Calculated properties

Task: estimate the SCAN result for TiCu (P-6m2).
Answer: unit cell volume 28.02 Å³ and number of formula units Z 1

Task: estimate the r²SCAN result for PbAsO2I (Cmcm, No. 63).
Answer: unit cell volume (Z = 4) 422.3 Å³

Q: What does PET-OMat-S (machine-learned potential) give for RuPbGeTaO6 (F-43m, No. 216)?
A: The unit cell volume is 509.4 Å³, the number of atoms in the cell is 40 and the volume per atom is 12.73 Å³.

Q: What does HSE give for BaSr3Ag4In4 (Pm)?
A: The unit cell volume is 349.4 Å³ and the number of formula units Z is 1.

Q: What does SevenNet-0 (machine-learned potential) give for Zr3O (P6_322, No. 182)?
A: The unit cell volume (8 atoms) is 146.1 Å³.

Task: estimate the GGA-PBEsol result for SrSn2Sb2 (P-3m1, No. 164).
Answer: unit cell volume (Z = 1) 162.1 Å³

Q: What does r²SCAN give for Nd2Ni2In (P4/mbm)?
A: The unit cell volume is 215.0 Å³ and the number of formula units Z is 2.

Task: estimate the r2SCAN+U result for NiCo(PO4)2 (P21/m).
Answer: unit cell volume (24 atoms) 258.7 Å³

Task: estimate the GGA-PBEsol result for BaAu2P4 (I4/mmm, No. 139).
Answer: unit cell volume (Z = 2) 297.0 Å³

Q: What does revTPSS give for Sr2ZrTiO6 (P4/mmm)?
A: The unit cell volume is 133.2 Å³ and the number of atoms in the cell is 10.

Q: What does HSE give for ordered Mg0.5Hg0.5Se0.25S0.75 (Pm, No. 6)?
A: The unit cell volume is 200.9 Å³, the number of atoms in the cell is 8 and the volume per atom is 25.12 Å³.

Task: estimate the BEEF-vdW result for alpha-ErAlB4.
Answer: unit cell volume (24 atoms) 240.7 Å³

Q: What does MS-B86bl give for Ca2OTe (P4/nmm)?
A: The unit cell volume is 191.5 Å³ and the number of atoms in the cell is 8.

Q: What does r²SCAN give for CsCdAlSe3 (P222_1, No. 17)?
A: The unit cell volume is 357.4 Å³ and the number of atoms in the cell is 12.

Task: estimate the r2SCAN+rVV10 result for RhSiSe3Cl (Cmc2_1, No. 36).
Answer: unit cell volume (72 atoms) 1704 Å³

Q: What does DFT-LDA give for KAg2PS4 (I-42m, No. 121)?
A: The unit cell volume is 335.2 Å³ and the number of formula units Z is 2.

Q: What does MACE-MPA-0 (machine-learned potential) give for MoSi4C5 (R3m, No. 160)?
A: The unit cell volume (hexagonal axes, 30 atoms) is 327.7 Å³.

Task: estimate the r²SCAN result for TiIrCu (P6_3/mmc, No. 194).
Answer: unit cell volume 81.84 Å³, number of formula units Z 2 and volume per atom 13.64 Å³

Task: estimate the r²SCAN result for Al4GaNP4 (Imm2, No. 44).
Answer: unit cell volume 364.4 Å³ and number of atoms in the cell 20

Task: estimate the r²SCAN result for SrNiGaGe2 (I-4m2, No. 119).
Answer: unit cell volume 188.3 Å³, number of formula units Z 2 and volume per atom 18.83 Å³

Task: estimate the r²SCAN result for RbCl2 (I4/mmm, No. 139).
Answer: unit cell volume 423.4 Å³ and number of atoms in the cell 12

Task: estimate the GGA-PBE result for InN.
Answer: unit cell volume (Z = 2) 64.47 Å³

Task: estimate the r2SCAN+U result for Rb2Zn2Mo3O12 (P2_1/c, No. 14).
Answer: unit cell volume (76 atoms) 1281 Å³

Task: estimate the GGA-PBEsol result for NbV2 (I4_1/amd, No. 141).
Answer: unit cell volume (Z = 4) 176.7 Å³